Simulation summary

Within r²SCAN, the nickel vanadium selenide NiV2Se4 in C2/m is found to have a d ln M/d ln V of 0.56 and an inverse volume compressibility of 73.2 GPa.
the cobalt germanide Co5Ge3 in C2/c was studied in r²SCAN, where its d ln M/d ln V equals 2.90 and its inverse volume compressibility equals 150 GPa.
Within r²SCAN, the Fe-Ni-Cu compound FeNi5Cu2 in I4/mmm is found to have a d ln M/d ln V of 0.53 and an inverse volume compressibility of 200 GPa.
the Hf-Ta-Fe compound HfTaFe in I4mm was studied in r²SCAN, where its d ln M/d ln V equals 2.43 and its inverse volume compressibility equals 160 GPa.
the Ba-Zn-Ga compound Ba2ZnGa2 in Immm was studied in r²SCAN, where its d ln M/d ln V equals -0.06 and its inverse volume compressibility equals 31.4 GPa.